Within DFT (r2SCAN), C3Ga3Hf4V2 in #15 is found to have a Hf 5d orbital occupancy per atom of 3.0, a V 3d orbital occupancy per atom of 3.8, an occupied V 3d band centre relative to E_F of -2.29 eV, a Ga 4s orbital occupancy per atom of 1.1, an occupied Ga 4s band centre relative to E_F of -6.47 eV and a Ga 4p orbital occupancy per atom of 2.3.
Nb3O24P6Te in #146 was studied in DFT (r2SCAN), where its Nb 4d orbital occupancy per atom equals 2.4, its occupied Nb 4d band centre relative to the VBM equals -7.13 eV, its P 3p orbital occupancy per atom equals 1.0, its occupied P 3p band centre relative to the VBM equals -8.50 eV, its Te 5s orbital occupancy per atom equals 1.7 and its occupied Te 5s band centre relative to the VBM equals -10.76 eV.
Within DFT (r2SCAN), Co3IrNi3 in #176 is found to have a Co 3d orbital occupancy per atom of 7.7, an occupied Co 3d band centre relative to E_F of -2.92 eV, a Ni 3d orbital occupancy per atom of 8.8, an occupied Ni 3d band centre relative to E_F of -2.42 eV, an Ir 5d orbital occupancy per atom of 8.1 and an occupied Ir 5d band centre relative to E_F of -3.66 eV.
Within DFT (r2SCAN), FGaO2Sn in #99 is found to have a Ga 4s orbital occupancy per atom of 0.5, an occupied Ga 4s band centre relative to the VBM of -7.32 eV, a Ga 4p orbital occupancy per atom of 0.7, an occupied Ga 4p band centre relative to the VBM of -5.25 eV, a Sn 5s orbital occupancy per atom of 1.6 and an occupied Sn 5s band centre relative to the VBM of -3.75 eV.
F4HP in #14 was studied in r²SCAN+rVV10, where its P 3p orbital occupancy per atom equals 1.2, its occupied P 3p band centre relative to the VBM equals -5.50 eV, its H 1s orbital occupancy per atom equals 1.0, its occupied H 1s band centre relative to the VBM equals -2.90 eV, its F 2p orbital occupancy per atom equals 5.5 and its occupied F 2p band centre relative to the VBM equals -3.19 eV.
Pt5SiBi in P4/mmm was studied in DFT (r2SCAN), where its Pt 5d orbital occupancy per atom equals 9.0, its occupied Pt 5d band centre relative to E_F equals -3.53 eV, its Si 3p orbital occupancy per atom equals 2.8, its occupied Si 3p band centre relative to E_F equals -5.47 eV, its Bi 6s orbital occupancy per atom equals 1.8 and its occupied Bi 6s band centre relative to E_F equals -11.35 eV.
ScSnY in #129 was studied in DFT (r2SCAN), where its Sn 5p orbital occupancy per atom equals 3.4 and its occupied Sn 5p band centre relative to E_F equals -2.14 eV.
Within DFT (r2SCAN), Ag5La2Zn12 in #166 is found to have a La 5d orbital occupancy per atom of 3.1, an occupied La 5d band centre relative to E_F of -1.96 eV, a La 4f orbital occupancy per atom of 0.2, an occupied La 4f band centre relative to E_F of -1.62 eV, an Ag 4d orbital occupancy per atom of 9.8 and an occupied Ag 4d band centre relative to E_F of -5.26 eV.
Within DFT (r2SCAN), EuThF6 in Cmme is found to have a Eu 5d orbital occupancy per atom of 0.6, an occupied Eu 5d band centre relative to the VBM of -8.19 eV, a Eu 4f orbital occupancy per atom of 7.0, an occupied Eu 4f band centre relative to the VBM of -0.05 eV, a Th 6d orbital occupancy per atom of 1.1 and an occupied Th 6d band centre relative to the VBM of -8.74 eV.
Within DFT (r2SCAN), ClEu2H3 in #164 is found to have a Cl 3p orbital occupancy per atom of 5.3 and an occupied Cl 3p band centre relative to the VBM of -7.17 eV.
Within DFT (r2SCAN), Ge3Ti5 in #140 is found to have a Ti 3d orbital occupancy per atom of 3.0, an occupied Ti 3d band centre relative to E_F of -1.46 eV, a Ge 4s orbital occupancy per atom of 1.4, an occupied Ge 4s band centre relative to E_F of -9.15 eV, a Ge 4p orbital occupancy per atom of 3.2 and an occupied Ge 4p band centre relative to E_F of -3.13 eV.
Al3La3Zn2 in #63 was studied in DFT (r2SCAN), where its Al 3p orbital occupancy per atom equals 2.4 and its occupied Al 3p band centre relative to E_F equals -1.80 eV.
Within r²SCAN+rVV10, C12H16AgBF4N4O2 in P-4 is found to have a F 2p orbital occupancy per atom of 5.6 and an occupied F 2p band centre relative to the VBM of -3.84 eV.
ordered ScIn0.75Al0.25 in #123 was studied in DFT (r2SCAN), where its Al 3p orbital occupancy per atom equals 2.5 and its occupied Al 3p band centre relative to E_F equals -2.43 eV.
Cu4RbSe3 in #123 was studied in DFT (r2SCAN), where its Rb 4p orbital occupancy per atom equals 6.0, its occupied Rb 4p band centre relative to E_F equals -11.66 eV, its Cu 3d orbital occupancy per atom equals 9.8, its occupied Cu 3d band centre relative to E_F equals -2.26 eV, its Se 4p orbital occupancy per atom equals 5.0 and its occupied Se 4p band centre relative to E_F equals -3.70 eV.
InNbTi in #12 was studied in DFT (r2SCAN), where its In 5p orbital occupancy per atom equals 2.3 and its occupied In 5p band centre relative to E_F equals -2.71 eV.
As3P2Sc6Sn in #12 was studied in DFT (r2SCAN), where its Sc 3d orbital occupancy per atom equals 1.8, its occupied Sc 3d band centre relative to E_F equals -2.26 eV, its Sn 5s orbital occupancy per atom equals 1.5, its occupied Sn 5s band centre relative to E_F equals -7.24 eV, its Sn 5p orbital occupancy per atom equals 3.1 and its occupied Sn 5p band centre relative to E_F equals -1.63 eV.
Within DFT (r2SCAN), AuBi2Pd3Sb6 in #148 is found to have a Bi 6p orbital occupancy per atom of 3.1, an occupied Bi 6p band centre relative to E_F of -2.88 eV, a Sb 5s orbital occupancy per atom of 1.8, an occupied Sb 5s band centre relative to E_F of -9.40 eV, a Sb 5p orbital occupancy per atom of 3.3 and an occupied Sb 5p band centre relative to E_F of -3.23 eV.
CrF6Pd in #2 was studied in r²SCAN+U, where its Pd 4d orbital occupancy per atom equals 7.9, its occupied Pd 4d band centre relative to the VBM equals -2.94 eV, its Cr 3d orbital occupancy per atom equals 3.8, its occupied Cr 3d band centre relative to the VBM equals -2.47 eV, its F 2p orbital occupancy per atom equals 5.6 and its occupied F 2p band centre relative to the VBM equals -4.09 eV.
Within DFT (r2SCAN), Y5MgZn4 in P4/mmm is found to have an Y 4d orbital occupancy per atom of 2.5, an occupied Y 4d band centre relative to E_F of -1.60 eV, a Zn 3d orbital occupancy per atom of 9.9 and an occupied Zn 3d band centre relative to E_F of -7.19 eV.
Within r²SCAN+rVV10, Sr2Pt4Bi3Sb in P-4m2 is found to have a Pt 5d orbital occupancy per atom of 9.2, an occupied Pt 5d band centre relative to E_F of -3.29 eV, a Bi 6s orbital occupancy per atom of 1.8, an occupied Bi 6s band centre relative to E_F of -11.48 eV, a Bi 6p orbital occupancy per atom of 3.5 and an occupied Bi 6p band centre relative to E_F of -3.70 eV.
Within r²SCAN+rVV10, Ag2Cl9Rb3Sn in #164 is found to have a Sn 5p orbital occupancy per atom of 1.8, a Cl 3p orbital occupancy per atom of 5.6 and an occupied Cl 3p band centre relative to E_F of -3.20 eV.
Within r²SCAN+rVV10, BSe3Te4Y8 in #166 is found to have an Y 4d orbital occupancy per atom of 2.1, an occupied Y 4d band centre relative to E_F of -3.26 eV, a B 2p orbital occupancy per atom of 2.7, an occupied B 2p band centre relative to E_F of -1.61 eV, a Te 5s orbital occupancy per atom of 1.6 and an occupied Te 5s band centre relative to E_F of -12.43 eV.
Fe2Mo2O7(SeO3)2·H2O in #15 was studied in r²SCAN+U, where its Fe 3d orbital occupancy per atom equals 5.6, its occupied Fe 3d band centre relative to the VBM equals -5.65 eV, its Mo 4d orbital occupancy per atom equals 3.3, its occupied Mo 4d band centre relative to the VBM equals -4.08 eV, its H 1s orbital occupancy per atom equals 0.3 and its occupied H 1s band centre relative to the VBM equals -7.55 eV.
Ba4PtAu2 in C2/m was studied in DFT (r2SCAN), where its Ba 5p orbital occupancy per atom equals 6.0, its occupied Ba 5p band centre relative to E_F equals -14.24 eV, its Pt 5d orbital occupancy per atom equals 9.5, its occupied Pt 5d band centre relative to E_F equals -2.75 eV, its Au 5d orbital occupancy per atom equals 9.9 and its occupied Au 5d band centre relative to E_F equals -4.69 eV.
Within DFT (r2SCAN), Ga8La3Rh3 in #71 is found to have a La 5d orbital occupancy per atom of 2.1, an occupied La 5d band centre relative to E_F of -2.63 eV, a La 4f orbital occupancy per atom of 0.2, an occupied La 4f band centre relative to E_F of -1.69 eV, a Rh 4d orbital occupancy per atom of 8.3 and an occupied Rh 4d band centre relative to E_F of -2.43 eV.
Within DFT (r2SCAN), weberite-type NbNd3O7 in #62 is found to have a Nd 5d orbital occupancy per atom of 1.2, an occupied Nd 5d band centre relative to the VBM of -2.21 eV, a Nb 4d orbital occupancy per atom of 2.5, an occupied Nb 4d band centre relative to the VBM of -3.75 eV, an O 2p orbital occupancy per atom of 4.9 and an occupied O 2p band centre relative to the VBM of -1.85 eV.
Au3Ba8Ni in #21 was studied in DFT (r2SCAN), where its Ba 5p orbital occupancy per atom equals 6.0, its occupied Ba 5p band centre relative to E_F equals -14.56 eV, its Ni 3d orbital occupancy per atom equals 9.2, its occupied Ni 3d band centre relative to E_F equals -1.51 eV, its Au 5d orbital occupancy per atom equals 9.8 and its occupied Au 5d band centre relative to E_F equals -4.93 eV.
TlMgAlCl6 in P312 was studied in r²SCAN+rVV10, where its Tl 6s orbital occupancy per atom equals 2.0, its occupied Tl 6s band centre relative to the VBM equals -2.66 eV, its Tl 6p orbital occupancy per atom equals 0.7, its Al 3p orbital occupancy per atom equals 1.6, its Cl 3p orbital occupancy per atom equals 5.5 and its occupied Cl 3p band centre relative to the VBM equals -2.02 eV.
C17H14FIO2S in #2 was studied in r²SCAN+rVV10, where its S 3p orbital occupancy per atom equals 2.7, its occupied S 3p band centre relative to the VBM equals -5.16 eV, its I 5p orbital occupancy per atom equals 4.9, its occupied I 5p band centre relative to the VBM equals -1.68 eV, its F 2p orbital occupancy per atom equals 5.2 and its occupied F 2p band centre relative to the VBM equals -6.27 eV.
Within r²SCAN+U, MnSc3O7 in P21 is found to have a Mn 3d orbital occupancy per atom of 4.7, an occupied Mn 3d band centre relative to the VBM of -3.70 eV, a Sc 3d orbital occupancy per atom of 1.1, an occupied Sc 3d band centre relative to the VBM of -2.62 eV, an O 2p orbital occupancy per atom of 4.9 and an occupied O 2p band centre relative to the VBM of -2.31 eV.
Within r²SCAN+U, AcFeO6Pb2 in #146 is found to have a Pb 6s orbital occupancy per atom of 1.3, an occupied Pb 6s band centre relative to the VBM of -6.76 eV, a Pb 6p orbital occupancy per atom of 0.9, an occupied Pb 6p band centre relative to the VBM of -3.50 eV, a Fe 3d orbital occupancy per atom of 5.6 and an occupied Fe 3d band centre relative to the VBM of -6.05 eV.